At the DFT-PBE level, Ni2Ta2BP (#26) shows a unit cell volume (Z = 2) of 144.7 Å³.

At the DFT-r2SCAN level, RuYF6 (#12) shows a unit cell volume of 267.0 Å³ and a number of atoms in the cell of 16.